Formula  Space group  Case  Method  Remark  Result
tetragonal In3Ir  P42/mnm  germanium-on-indium substitution (8-fold site), 1 in 24  vdW-DF-C09  -  density of states within about 0.4 eV of the Fermi energy 0.352 states/eV per atom
CdZn3S3Te  P3m1  +0.75% uniaxial strain along [1-100]  Stillinger-Weber (force field)  -  lowest optical-branch frequency at the BZ center (negative for an imaginary mode) 57.05 cm-1
rhombohedral SSe2Ti2  R-3m  -  r²SCAN+rVV10  metallic, and in good metals electrons carry most of the heat  Pugh's ductility index (B/G) 1.59; P-wave velocity VP 4.36 km/s; S-wave velocity VS 2.55 km/s; average sound velocity 2.83 km/s; T_Debye 315 K; lower limit of lattice thermal conductivity 0.74 W m⁻¹ K⁻¹
monoclinic AlGe6Sm2  C2/m  -  r2SCAN  -  stiffness coefficient c46 0.6 GPa
AlTaO4  Pnc2  at 300 K  r2SCAN  -  upper cut-off frequency enclosing 50% of the integrated spectral thermal conductivity κ(ω) 72 cm-1; upper cut-off frequency enclosing 90% of the integrated spectral thermal conductivity κ(ω) 262 cm-1
orthorhombic BiCSbSc4  Cmcm  -  r2SCAN  -  stiffness coefficient c11 151 GPa; stiffness coefficient c12 39.9 GPa; stiffness coefficient c13 39.8 GPa; stiffness coefficient c22 166 GPa; stiffness coefficient c23 39.9 GPa; stiffness coefficient c33 151 GPa
orthorhombic Ga4IrSr  Pmma  -  r2SCAN  -  calculated energy gap 0.0 eV
ScMo2N3  P-1  -  r2SCAN  -  calculated energy gap 0.0 eV
larnite (calcium orthosilicate)  -  pair of Ca_Si and Si_Ca antisite defects, charge: 0  r2SCAN  ends as another defect, in which an exchanged atom lies far from the site that it was given  swap energy ΔE_swap for two nearby atoms 5.80 eV
Co2NiPd  P4/nmm  -  r2SCAN  -  E_f 0.0 eV/atom
hexagonal MoNiP2  P63/mmc  -  r2SCAN  -  imaginary part of the dielectric constant due to interband transitions at 3 eV 16; imaginary part of the dielectric constant due to interband transitions at 5 eV 12
tetragonal Ca2IrN2Ni  P42/mnm  -  r2SCAN  metallic, and in good metals electrons carry most of the heat  Pugh's ductility index (B/G) 2.04; P-wave velocity VP 5.62 km/s; S-wave velocity VS 3.06 km/s; average sound velocity 3.41 km/s; T_Debye 407 K; lower limit of lattice thermal conductivity 1.0 W m⁻¹ K⁻¹
rhombohedral F7GeRb3  R-3m  -  r²SCAN + spin-orbit coupling  -  spin splitting ΔEVB 0.00 meV; α (VB spin splitting) 0.00 eV Å; energy separation of the spin-split conduction bands 0.00 meV; conduction-band spin-splitting coefficient α 0.00 eV Å
amorphous Ti28Te5.3O66.7  -  -  r²SCAN+rVV10  a learned potential made the glass  density d 4.19 g/cm3
monoclinic Bi2MgO4  C2/m  hydrogen interstitial defect  r²SCAN with HSE06 band edges  -  (-1/+1) defect level above the top of the valence band 2.79 eV; (-1/+1) defect level below the bottom of the conduction band 0.43 eV
beta-lithium orthophosphate  -  hydrogen interstitial defect  the study of a defect in HSE06 (with r²SCAN's lattice and size correction)  -  donor ionisation energy EC − ED calculated with HSE06 3.07 eV; HSE06 defect acceptor level above the VBM 4.96 eV; HSE06 ionization energy of the deepest defect level, measured from the nearer band edge 3.07 eV; HSE06 ΔE_form(H_i, q = +1) at the top of the valence band with the chemical potential taken from H2 gas -1.70 eV
tetragonal LaRh2Si2  P4/nmm  -  r2SCAN  -  atomic volume 18 A^3/atom
Rb3KRu2O8  P-3m1  -  r2SCAN  -  magnitude of CQ(Ru) 8.94 MHz; maximum ruthenium nuclear quadrupole resonance (NQR) frequency 2.68 MHz
orthorhombic Fe2IrZn  Cmmm  spins 120° spiral  r2SCAN  doubtful: it relaxed to a cell whose proportions differ from the given one's by over 8%  net magnetic moment μ 0.0 μ_B/atom
Rb3FeCl5  I422  -  r²SCAN+U+rVV10  -  E_f -1.9 eV/atom
monoclinic hafnium dioxide  P21/c  yttrium–nitrogen complex (Y_Hf–N_O)  PBE0  -  complex binding energy (> 0 is attractive) for (N_O-Y_Hf)^{+3} from N_O^{+4} + Y_Hf^{-1} 1.23 eV; complex binding energy (> 0 is attractive) for (N_O-Y_Hf)^{-2} from N_O^{-1} + Y_Hf^{-1} -0.42 eV
orthorhombic Pt2Se6SnV  Pnnm  -  r²SCAN+rVV10  the magnetic order is undecided  net magnetic moment μ 0.1 μ_B/atom
hexagonal Hg3Li  P63/mmc  -  r2SCAN  -  unscreened intraband plasma energy 6.58 eV; lowest principal unscreened plasma frequency 6.08 eV; −ε1/ε2 at 633 nm 0.62; solar-weighted absorptance of an optically thick sample 25 %; luminous transmittance of a 10 nm thick film 17 %; average interband ε₂ between 800 and 2500 nm 36
amorphous Si19.4P9.7Al3.2O67.7  -  -  r²SCAN+rVV10  a learned potential made the glass  density d 2.31 g/cm3